At the r2SCAN level, Co3Ni2 in P4/mmm shows a bulk modulus B of 217 GPa.

At the r2SCAN level, SrCu₂Se₂ in Pnma shows a bulk modulus B of 67 GPa.

According to rVV10, Pb2TeBrCl in C2/m has a bulk modulus B of 24 GPa.

At the r2SCAN level, CaAg₄Sb₂ in R3̄m shows a bulk modulus B of 59 GPa.